DFT results

Cs2IrBr2F4 in I4/mmm, No. 139 by r2SCAN+rVV10 => formation enthalpy -2.0 eV atom⁻¹
Mn(PO4)F in P-1 by r2SCAN+U => shear modulus G 58.1 GPa, Young modulus 141 GPa, Poisson's ratio σ 0.21, ρ_calc 3.59 g cm⁻³, B 77.2 GPa, universal elastic anisotropy index 1.8
CuScZrS4 in Imma, No. 74 by r²SCAN (remark: may be too low, without LO-TO splitting) => high-frequency edge of the phonon DOS 388 cm-1
antifluorite sodium sulfide, S monovacancy, at the allowed chemical potentials that minimize its formation energy by r2SCAN with HSE06 band edges (remark: further charges may be stable) => defect formation energy ΔH_D,q (q = +2, E_F = E_V) -3.24 eV, defect formation energy ΔH_D,q (q = +1, E_F = E_V) -1.77 eV, defect formation energy ΔH_D,q (q = 0, E_F = E_V) 0.81 eV
SrIr2Ga3 in Cmcm, No. 63 by r²SCAN => formation enthalpy -0.6 eV atom⁻¹
calcite-type FeBO3 in R-3c, at 300 K by r2SCAN+U => lattice thermal conductivity κ_L in the a direction 18 W/mK, lattice thermal conductivity along [010] 18 W/mK, lattice thermal conductivity along [001] 16 W/mK
FePd2Ag in P4/mmm, No. 123 by r²SCAN => Fe 3d electron count per atom (filled states) 6.4, band center ε_3d − E_F of occupied Fe states -3.86 eV, Pd 4d electron count per atom (filled states) 9.4, band center ε_4d − E_F of occupied Pd states -3.02 eV, Ag 4d electron count per atom (filled states) 9.9, band center ε_4d − E_F of occupied Ag states -4.38 eV
orthorhombic arsenic pentoxide by r²SCAN => effective mass of holes in the a direction 3.3 m0, effective mass of holes in the c direction 18 m0, hole effective mass along [010] 21 m0
Sb2Te(0001)/ZnP2(001) by r2SCAN+rVV10 with HSE06 band edges (remark: this method failed a lab check: a barrier's change between two metals on one substrate) => n-SBH 1.12 eV, p-SBH 1.01 eV
ZrRu6Ga5 in Cmmm by r²SCAN => plasma frequency ω_p 4.34 eV, rms Fermi velocity ⟨v_F²⟩^(1/2) 3.55 ×10⁵ m/s, ρλ 10.8 ×10⁻¹⁶ Ω m², ħω_p,min 3.84 eV, largest intraband plasma frequency 4.65 eV, ρ × λ (best axis) 9.70 ×10⁻¹⁶ Ω m²
B6C in R-3m, No. 166 by r²SCAN => phonon free energy F_ph(50 K) 135 meV/atom, phonon free energy F_ph(100 K) 135 meV/atom, phonon free energy F_ph(200 K) 133 meV/atom, phonon free energy F_ph(298 K) 129 meV/atom, phonon free energy F_ph(600 K) 95 meV/atom, phonon free energy F_ph(1000 K) 4 meV/atom
Y2Au2Zn in P4/mbm, No. 127 by r²SCAN => ρλ figure of merit along the worst transport axis 17.5 ×10⁻¹⁶ Ω m²
Nb2VS4 in Pnnm, No. 58 by r²SCAN => shear modulus G 77 GPa, Young modulus 184 GPa
Ti3SnCN in P-3m1 by r²SCAN => bulk modulus B 174 GPa
Y2IrAgC in P4/mmm, No. 123 by MS0 => formation enthalpy -0.6 eV atom⁻¹
Ni3SnN in Pm-3m, No. 221, (111) biaxial strain, ε = -1.5% by HSE => computed band gap 0.0 eV